r²SCAN gives the interphase boundary between Cu and Mo an excess energy per unit interface area of 1.02 J/m² and a separation work per unit interface area of 3.59 J/m².
r²SCAN gives the AlN(0001)–Rh interface a specific interface energy γi of 2.42 J/m².
r²SCAN predicts that the InP(001)–Re interface has a specific interface energy γi of 0.86 J/m².
r²SCAN predicts that the BeTe(110)–Tl interface has a specific interface energy γi of 0.19 J/m².
r²SCAN gives the ZnO(0001)–ScPd interface a specific interface energy γi of -4.00 J/m².
r²SCAN gives the CdSe(0001)–Ni3Ge interface a specific interface energy γi of 0.70 J/m².
r²SCAN predicts that NbPt2 on AlGaN2(0001) has a specific interface energy γi of 1.80 J/m².
r²SCAN gives the AlN(0001)–Ni3Sn4 interface a specific interface energy γi of 2.05 J/m².